{"compound": "Li5Ni7O12", "space_group": "C2", "method": "r2SCAN+U", "unit cell volume (48 atoms) [Å³]": 406.1}
{"compound": "MnNb3O6", "space_group": "C2/m", "method": "r2SCAN+U", "volume of the conventional unit cell [Å³]": 473.2, "number of formula units Z": 4}
{"compound": "Sc4PdPtCd2Zn4", "space_group": "Cm", "method": "PET-OMAD-S (machine-learned potential)", "cell volume V [Å³]": 415.5, "number of formula units Z": 2}
{"compound": "FeCo8", "space_group": "C2/m", "method": "EAM (force field)", "unit cell volume (18 atoms) [Å³]": 201.5}
{"compound": "TiAu3Zn3", "space_group": "R-3", "method": "r2SCAN", "remark": "doubtful", "unit-cell volume (hexagonal axes, Z = 6) [Å³]": 709.3}
{"compound": "SrMgPt", "space_group": "P4/nmm", "method": "r2SCAN", "unit-cell volume (Z = 2) [Å³]": 147.2}
{"compound": "RuNbO4", "space_group": "Cmmm", "method": "MACE-MPA-0 (machine-learned potential)", "cell volume V [Å³]": 140.0, "number of formula units Z": 2}
{"compound": "RbZnI3", "space_group": "Cmc2_1", "method": "LDA", "remark": "doubtful: it relaxed to a cell whose proportions differ from the given one's by over 8%", "cell volume [Å³]": 776.8, "number of atoms in the cell": 20}
{"compound": "WS3", "space_group": "P4/nmm", "method": "HSE06", "remark": "doubtful: it relaxed to a cell whose proportions differ from the given one's by over 8%", "unit cell volume (Z = 2) [Å³]": 259.7}
{"compound": "In5GaSb6", "space_group": "C2/m", "method": "MACE-MPA-0 (machine-learned potential)", "cell volume V [Å³]": 668.1, "number of formula units Z": 2, "volume per atom [Å³]": 27.84}
{"compound": "KCdOF", "space_group": "P63mc", "method": "r2SCAN+rVV10", "cell volume V (8 atoms) [Å³]": 139.9, "volume per atom [Å³]": 17.49}
{"compound": "Tl2TeCl4Br2", "space_group": "I4/mmm", "method": "vdW-DF-cx", "volume of the unit cell (Z = 2) [Å³]": 540.3}
{"compound": "ZnAl2SeS3", "space_group": "Cm", "method": "LDA", "conventional cell volume (Z = 2) [Å³]": 284.3}
{"compound": "rock-salt MgSe", "space_group": "Fm-3m", "method": "PBE", "unit cell volume [Å³]": 166.8, "number of formula units Z": 4, "volume per atom [Å³]": 20.84}
{"compound": "La4Au2In5", "space_group": "P2/m", "method": "r2SCAN", "cell volume (11 atoms) [Å³]": 309.3}
{"compound": "Ca5Ag", "space_group": "P4/mmm", "method": "LDA", "volume of the unit cell (6 atoms) [Å³]": 202.4}